First-principles data

zirconium bismuth antimonide Zr₃Bi₂Sb in No. 63
functional: r2SCAN+rVV10
calculated density: 9.20 g/cm3
energy above the convex hull of competing phases: -9 meV per atom
crystal binding energy relative to isolated atoms: 4.94 eV/atom
density of states at the Fermi level: 0.56 per eV per atom

Mg2Cd2S3Se in R-3m
functional: GGA-PBEsol
calculated density: 4.832 g/cm3
mean nearest-neighbour (NN) spacing: 2.662 Å
unit-cell parameter a: 3.787 Å
lattice parameter c: 37.24 Å
Cd-site bond length averaged over the 6 nearest neighbours: 2.738 Å

Mg2CdTe3 in Imm2
functional: r2SCAN+rVV10
calculated density: 4.46 g/cm3
energy above the convex hull of competing phases: 2 meV per atom
crystal binding energy relative to isolated atoms: 2.93 eV/atom

V(AsO4)F in C2/c
functional: r2SCAN+U+rVV10
calculated density: 3.91 g/cm3
energy above the convex hull of competing phases: 23 meV per atom

NaCl-type praseodymium mononitride
functional: r²SCAN
calculated density: 7.25 g/cm3
energy above the convex hull of competing phases: -238 meV per atom
experiment: density 7.46 g/cm³ (rock salt)

In-Sn compound InSn in No. 109
functional: GGA-PBEsol
calculated density: 7.25 g/cm3
energy above the convex hull of competing phases: 32 meV per atom
density of states at the Fermi level: 0.45 per eV per atom

non-crystalline Al₀.₂₈₅₇Mg₀.₁₄₂₉O₀.₅₇₁₄
functional: r2SCAN+rVV10
remark: a learned potential made the glass
ρ: 3.08 g/cm3

IrN3F2 in Fdd2
functional: r2SCAN+rVV10
calculated density: 4.62 g/cm3
energy above the convex hull of competing phases: 55 meV per atom
crystal binding energy relative to isolated atoms: 4.64 eV/atom

In5As3S3 in Pmm2
functional: r2SCAN+rVV10
calculated density: 4.83 g/cm3
energy above the convex hull of competing phases: 55 meV per atom
crystal binding energy relative to isolated atoms: 3.37 eV/atom

barium strontium copper selenide Ba₃SrCu₂Se₄ in No. 143
functional: r²SCAN
calculated density: 5.18 g/cm3
energy above the convex hull of competing phases: 63 meV per atom
crystal binding energy relative to isolated atoms: 4.43 eV/atom
density of states at the Fermi level: 0.07 per eV per atom

Ni3Sn-type ZrNi₃
functional: r²SCAN
calculated density: 8.65 g/cm3
energy above the convex hull of competing phases: -32 meV per atom
crystal binding energy relative to isolated atoms: 5.35 eV/atom
density of states at the Fermi level: 0.33 per eV per atom
experiment: density 8.3 g/cm³

barium silver phosphide Ba₅AgP₃ in No. 193
functional: r²SCAN
calculated density: 4.86 g/cm3
energy above the convex hull of competing phases: 95 meV per atom
crystal binding energy relative to isolated atoms: 3.57 eV/atom

sodium dysprosium sulfide NaDyS₂ in No. 166
functional: rev-vdW-DF2
calculated density: 4.64 g/cm3
energy above the convex hull of competing phases: -118 meV per atom

a-Ni₅₅Ta₂₀Si₁₅Al₁₀
functional: r²SCAN
remark: a learned potential made the glass
mass density (ρ): 9.95 g/cm3

HgGeMoBr₆ in No. 2
functional: r2SCAN+rVV10
calculated density: 5.11 g/cm3
energy above the convex hull of competing phases: 49 meV per atom
crystal binding energy relative to isolated atoms: 2.79 eV/atom

a-Co₇₇B₁₂Fe₁₁
functional: r²SCAN
remark: a learned potential made the glass
mass density (ρ): 8.45 g/cm3

non-crystalline Se₅₁As₃₈Si₁₁
functional: a learned potential
mass density (ρ): 3.872 g/cm3
number of atoms per unit volume: 32.459 atoms/nm³
⟨r⟩: 2.609

non-crystalline Al₀.₉₄Zr₀.₀₆O₁.₂₇N₀.₁₇
functional: r2SCAN+rVV10
remark: a learned potential made the glass
mass density (ρ): 3.33 g/cm3

Zn2PbSiN4 in Pm
functional: r²SCAN
calculated density: 6.886 g/cm3
mean nearest-neighbour (NN) spacing: 1.880 Å
unit-cell parameter a: 5.354 Å
b lattice parameter: 3.227 Å
lattice parameter c: 5.892 Å
cell angle beta (conventional cell): 90.79 degrees

Ti2TaS5 in P63/mmc
functional: r2SCAN+rVV10
calculated density: 4.84 g/cm3
energy above the convex hull of competing phases: 97 meV per atom
crystal binding energy relative to isolated atoms: 5.61 eV/atom
density of states at the Fermi level: 0.45 per eV per atom

Rb₂InSbTe₄ in No. 10
functional: r²SCAN
calculated density: 5.166 g/cm3
mean nearest-neighbour (NN) spacing: 3.200 Å
unit-cell parameter a: 7.711 Å
b lattice parameter: 4.466 Å
lattice parameter c: 8.951 Å
cell angle beta (conventional cell): 106.8 degrees

Ag2BeSnS4 in I-42m
functional: r2SCAN+rVV10
calculated density: 4.70 g/cm3
energy above the convex hull of competing phases: 51 meV per atom
crystal binding energy relative to isolated atoms: 3.76 eV/atom

amorphous Ge15Ga8Te77
functional: a learned potential
mass density (ρ): 5.384 g/cm3
number of atoms per unit volume: 28.263 atoms/nm³
⟨r⟩: 2.657

PbHg7SSe7 in P3m1
functional: r²SCAN
calculated density: 7.544 g/cm3
mean nearest-neighbour (NN) spacing: 2.669 Å
unit-cell parameter a: 4.361 Å
lattice parameter c: 29.36 Å
Pb-site bond length averaged over the 4 nearest neighbours: 2.955 Å

MgCO₃·5H₂O in No. 2
functional: r2SCAN+rVV10
calculated density: 1.92 g/cm3
energy above the convex hull of competing phases: 18 meV per atom
crystal binding energy relative to isolated atoms: 4.13 eV/atom

V3O6(AsO4) in P-4m2
functional: r2SCAN+U
calculated density: 3.60 g/cm3
energy above the convex hull of competing phases: 21 meV per atom

zinc orthosilicate phase III, no spin
functional: r²SCAN
calculated density: 4.27 g/cm3
crystal binding energy relative to isolated atoms: 4.96 eV/atom
experiment: Zn2SiO4 (willemite, R-3): density 4 g/cm³ (specific gravity)

non-crystalline SiO₂-Al₂O₃-B₂O₃ (18.8 mol% Al₂O₃ and 11 mol% B₂O₃, balance SiO₂)
functional: r2SCAN+rVV10
remark: a learned potential made the glass
mass density (ρ): 2.328 g/cm3
E: 64.651 GPa
mean cationic coordination number ⟨CN⟩: 3.886
mean bond length: 1.632 Å
energy of formation from the elements: -2.923 eV/atom

iron oxide Fe₅O₇ in No. 8
functional: r2SCAN+U
calculated density: 5.54 g/cm3

SnC₇Si₄ in No. 1
functional: r²SCAN
calculated density: 3.401 g/cm3
mean nearest-neighbour (NN) spacing: 1.669 Å
unit-cell parameter a: 5.254 Å
b lattice parameter: 5.706 Å
lattice parameter c: 6.100 Å
C-site bond length averaged over the 4 nearest neighbours: 1.768 Å

SrIn₂AsP in No. 164
functional: r2SCAN+rVV10
calculated density: 5.19 g/cm3
energy above the convex hull of competing phases: 5 meV per atom
crystal binding energy relative to isolated atoms: 3.55 eV/atom

Al₄SiC₄ in No. 62
functional: r2SCAN+rVV10
calculated density: 3.05 g/cm3
crystal binding energy relative to isolated atoms: 5.84 eV/atom
experiment: Al4SiC4 (hexagonal, P63mc): density 3.03 g/cm³